Calculated properties

HSE06 hybrid DFT gives AlSc₂ [P6₃/mmc] a unit cell volume of 127.8 Å³ and a number of formula units Z of 2.
r2SCAN meta-GGA predicts that LuO₃ [Cmcm] has a cell volume V (16 atoms) of 179.8 Å³.
r2SCAN meta-GGA predicts that GaAgSc [P-62m] has a cell volume (Z = 3) of 164.8 Å³ and a volume per atom of 18.31 Å³.
r2SCAN meta-GGA predicts that Ag₂K₃HP₄O₁₄ [P-1] has a unit cell volume (24 atoms) of 351.6 Å³.
WC gives SnGaInZnN₄ [Pm] a unit cell volume (Z = 1) of 109.4 Å³.
r2SCAN meta-GGA predicts that InAu₃Sb₂ [I4/mmm] has a cell volume of 278.5 Å³, a number of formula units Z of 2 and a volume per atom of 23.21 Å³.
rSCAN predicts that AlYAs₂ [P3m1] has a volume of the unit cell (Z = 1) of 112.6 Å³ and a volume per atom of 28.15 Å³.
PET-OMat-S (machine-learned potential) predicts that Ga₂InY₃La₃Ge₃ [C2] has a unit cell volume of 633.1 Å³ and a number of formula units Z of 2.
MACE-MPA-0 (machine-learned potential) predicts that Co₈TaW₂Ti [P3m1] has a volume of the unit cell (12 atoms) of 148.4 Å³ and a volume per atom of 12.37 Å³.
r2SCAN meta-GGA gives WZr₄ [P-1] a unit-cell volume (Z = 1) of 108.2 Å³ and a volume per atom of 21.63 Å³.
GGA-PBEsol predicts that Ru₅Nb₄Ti [P4/mmm] has a volume of the conventional unit cell of 151.6 Å³ and a number of atoms in the cell of 10.
Stillinger-Weber (force field) gives Zn₃HgSe₂Te₂ [R3m] a cell volume (hexagonal axes, 24 atoms) of 638.7 Å³ and a volume per atom of 26.61 Å³.
r2SCAN meta-GGA gives Li₇SbTe₂ [Imm2] a volume of the conventional unit cell (Z = 2) of 420.8 Å³.
SCAN+rVV10 gives AgK₅O₂S [P4/mmm] a cell volume of 242.9 Å³ and a number of formula units Z of 1.
DFT-LDA predicts that Ga₂B₄As₃Sb₃ [P3m1] has a conventional cell volume (Z = 1) of 220.1 Å³.
r2SCAN+rVV10 gives Fe3(H2)4(PO4)2 [P-1] a volume of the unit cell of 186.9 Å³ and a number of atoms in the cell of 21.
GGA-PBEsol predicts that Pt₄S [P-42₁c] has a unit cell volume of 149.1 Å³ and a number of formula units Z of 2.
r2SCAN meta-GGA gives Al₅Cu₃Ru [I-4m2] a cell volume (18 atoms) of 277.7 Å³ and a volume per atom of 15.43 Å³.
GGA-PBEsol gives Bi₂VK₃O₉ [P4/mmm] a unit cell volume of 204.9 Å³, a number of formula units Z of 1 and a volume per atom of 13.66 Å³.
r2SCAN meta-GGA predicts that Li3PuTi2Se6 [C2/m] has a volume of the unit cell (24 atoms) of 499.9 Å³ and a volume per atom of 20.83 Å³.
GGA-PBEsol gives half-Heusler ScAuSn [F-43m] a unit-cell volume of 263.9 Å³ and a number of atoms in the cell of 12.
HSE06 hybrid DFT gives AgCuGa2Se2Te2 [C2] a unit-cell volume of 421.5 Å³ and a number of atoms in the cell of 16.
optB86b-vdW predicts that TaNbS4 [R3m] has a volume of the unit cell (hexagonal axes) of 348.1 Å³ and a number of atoms in the cell of 18.
HSE06 hybrid DFT predicts that Zn₃Cs₂S₄ [Ibam] has a unit cell volume (36 atoms) of 945.0 Å³.